DFT results

According to SevenNet-l3i5 (machine-learned potential), tetragonal Cs2WBr4I2 (space group I4/mmm) has a volume of the unit cell (18 atoms) of 725.0 Å³.